Simulation summary

Q: What does PBEsol+DMFT give for Rh₃V (R-3m, rhombohedral)?
A: The coefficient of the T-linear term in the electronic heat capacity is 6.436 mJ/(mol K²).

Q: What does r²SCAN+rVV10 give for IrPd₂Te₆ (P-31m, trigonal)?
A: The hull distance is 0.0 meV per atom, the cohesive energy E_c is 3.85 eV atom⁻¹, the DOS at E_F is 0.31 per eV per atom, the bare electronic specific heat coefficient γ is 6.66 mJ/(mol K²), the ρ_calc is 8.83 g/cm^3 and the SOC-corrected formation energy is -0.343 eV atom⁻¹.

Task: estimate the r2SCAN meta-GGA result for Mo₅WV₂Nb (Cmc2₁, orthorhombic).
Answer: hull distance 44 meV per atom, cohesive energy E_c 5.85 eV atom⁻¹, DOS at E_F 0.54 per eV per atom, bare electronic specific heat coefficient γ 11.43 mJ/(mol K²), ρ_calc 10.32 g/cm^3 and SOC-corrected formation energy -0.076 eV atom⁻¹

Task: estimate the r²SCAN+rVV10 result for KTe₂I₈ (C2/m, monoclinic).
Answer: hull distance 37 meV per atom, cohesive energy E_c 1.98 eV atom⁻¹, DOS at E_F 0.09 per eV per atom, bare electronic specific heat coefficient γ 2.4 mJ/(mol K²), ρ_calc 4.68 g/cm^3 and SOC-corrected formation energy -0.381 eV atom⁻¹

Q: What does r2SCAN meta-GGA give for Zn₁₅Au₂Ca₂ (R-3m, rhombohedral)?
A: The hull distance is 33 meV per atom, the cohesive energy E_c is 2.00 eV atom⁻¹, the DOS at E_F is 0.32 per eV per atom, the bare electronic specific heat coefficient γ is 14.2 mJ/(mol K²), the ρ_calc is 7.87 g/cm^3 and the SOC-corrected formation energy is -0.262 eV atom⁻¹.

Task: estimate the r²SCAN+rVV10 result for HfSeS (P2₁/m, monoclinic).
Answer: vib. entropy (50 K) 12.6 J/(mol K), vib. entropy (100 K) 35.4 J/(mol K), vib. entropy (200 K) 73.8 J/(mol K), vib. entropy (298 K) 100.8 J/(mol K), vib. entropy (600 K) 150.9 J/(mol K) and vib. entropy (1000 K) 188.7 J/(mol K)

Q: What does PBEsol+DMFT give for Ni₄CdSc (F-43m, cubic)?
A: The coefficient of the T-linear term in the electronic heat capacity is 13.560 mJ/(mol K²).

Task: estimate the r2SCAN meta-GGA result for dirubidium chromate (Rb2CrO4) (Pnma, orthorhombic).
Answer: vib. entropy (50 K) 35.7 J/(mol K), vib. entropy (100 K) 88.2 J/(mol K), vib. entropy (200 K) 161.7 J/(mol K), vib. entropy (298 K) 212.8 J/(mol K), vib. entropy (600 K) 317.8 J/(mol K) and vib. entropy (1000 K) 402.5 J/(mol K)
In experiments on Rb2CrO4 (Pnma), the standard entropy is 218 J/(mol K) (orthorhombic, 298 K).

Q: What does r2SCAN meta-GGA give for Sn₃CuPt₄Sr₂ (P-4m2, tetragonal)?
A: The hull distance is 44 meV per atom, the cohesive energy E_c is 4.74 eV atom⁻¹, the DOS at E_F is 0.46 per eV per atom, the bare electronic specific heat coefficient γ is 10.9 mJ/(mol K²), the ρ_calc is 10.32 g/cm^3 and the SOC-corrected formation energy is -0.713 eV atom⁻¹.

Task: estimate the r²SCAN+Gutzwiller result for tetragonal trinickel phosphide.
Answer: quasiparticle mass renormalisation m*/m_DFT within the Gutzwiller approximation (GA) 1.12, Sommerfeld coefficient γ per formula unit in the Gutzwiller approximation 4.4 mJ/(mol K²) and single-component local moment m_rms of the most magnetic site within the Gutzwiller approximation (GA) 0.99 Bohr magnetons
Experiment gives it a Sommerfeld coefficient of 5.76 mJ/(mol K²) (single crystal).

Task: estimate the r2SCAN meta-GGA result for ThB2C (R-3m).
Answer: hull distance 0.0 meV per atom, cohesive energy E_c 7.08 eV atom⁻¹, DOS at E_F 0.17 per eV per atom, bare electronic specific heat coefficient γ 1.60 mJ/(mol K²), ρ_calc 8.89 g/cm^3 and SOC-corrected formation energy -0.587 eV atom⁻¹

Task: estimate the PBEsol+DMFT result for Ni₂Pd (P-3m1, trigonal) ((0001) in-plane biaxial strain of +0.75%).
Answer: coefficient of the T-linear term in the electronic heat capacity 78.54 mJ/(mol K²)